Mn13Cr3O32 (space group C2/m) by r²SCAN+U -> cell volume 1060 Å³, number of formula units Z 2
KAuZn (space group P4/nmm) by r²SCAN -> cell volume (6 atoms) 159.3 Å³
ordered In0.4Ga0.6P0.4Sb0.6 (space group R3m) by PET-OMAD-S (machine-learned potential) -> cell volume (hexagonal axes, 30 atoms) 816.6 Å³
Au2CoSn (space group F-43m) by r²SCAN (remark: doubtful) -> cell volume 282.2 Å³, number of atoms in the cell 16, volume per atom 17.64 Å³
IrGe (space group P21/c) by HSE12s -> cell volume (Z = 4) 118.2 Å³, volume per atom 14.78 Å³
Na2SrGeS4 (space group R3c) by HSE06+D3 -> cell volume (hexagonal axes, 144 atoms) 3154 Å³
CSi3 (space group P3m1) by PET-OMAD-S (machine-learned potential) -> cell volume (Z = 1) 57.98 Å³, volume per atom 14.50 Å³
Zr6Rh7Al16 (space group Fm-3m) by r²SCAN -> cell volume (116 atoms) 1849 Å³
Y4MnFe3Si4 (space group P-4m2) by PET-OMat-S (machine-learned potential) -> cell volume (Z = 1) 214.6 Å³
FeTaTe4 (space group C2/m) by r²SCAN+rVV10 -> cell volume (24 atoms) 615.4 Å³
rocksalt SrTe by GGA-PBE -> cell volume 303.2 Å³, number of formula units Z 4
ordered PbI0.25Cl1.75 (space group Pm) by vdW-DF-cx -> cell volume (12 atoms) 325.9 Å³
ZrSSe (space group P63mc) by rev-vdW-DF2 -> cell volume (6 atoms) 145.8 Å³
monoclinic Cu2SiS3 (space group Cc) by r²SCAN -> cell volume 418.1 Å³, number of atoms in the cell 24
L21 VFe2Al by GGA-PBE -> cell volume (Z = 4) 185.3 Å³, volume per atom 11.58 Å³
Nb3Au2 (space group I4/mmm) by OFR2 -> cell volume (10 atoms) 173.5 Å³